Simulation summary

Compound & Symmetry & System & Theory & Remark & Result \\
\hline
Ga$_{2}$Ge$_{3}$La$_{10}$Mg$_{5}$O$_{29}$ & P1, no. 1 & - & r²SCAN+U & - & E$_{form}$ -3.19 eV per atom \\
Y substituting for Ni at the type-B NiSi$_{2}$(111)/Si(111) interface & - & areal density 1.95 × 10¹⁴ cm⁻² & DFT-HSE06 & another sort of site lies lower; a lone dopant may differ; an idealized interface; the same calculation in r2SCAN failed its lab check & interfacial interstitial energy relative to the main interface site -0.66 eV; ΔE (substituting for Ni in NiSi$_{2}$ atomic layer 2, relative to the main interface site) -0.02 eV; site energy when replacing nickel in the interior of NiSi$_{2}$, with the main interface site taken as zero 2.83 eV \\
SrMg$_{6}$Au$_{4}$ intermetallic & P$\bar{6}$m2, no. 187 & - & DFT-r2SCAN & - & stiffness coefficient c$_{11}$ 89.5 GPa; stiffness coefficient c$_{12}$ 48.7 GPa; stiffness coefficient c$_{13}$ 54.6 GPa; stiffness coefficient c$_{33}$ 87.0 GPa; stiffness coefficient c$_{44}$ 29.5 GPa \\
Ba$_{3}$O$_{9}$Sb$_{2}$Zn & P6$_{3}$/mmc, no. 194 & - & DFT-r2SCAN & - & rms vibrational amplitude of barium in the c direction at 298 K 0.094 angstrom; r.m.s. amplitude of thermal vibration of Ba transverse to the c-axis at T = 298 K 0.084 angstrom; rms vibrational amplitude of zinc in the c direction at 298 K 0.078 angstrom; r.m.s. amplitude of thermal vibration of Zn transverse to the c-axis at T = 298 K 0.080 angstrom; rms vibrational amplitude of antimony in the c direction at 298 K 0.060 angstrom; r.m.s. amplitude of thermal vibration of Sb transverse to the c-axis at T = 298 K 0.065 angstrom \\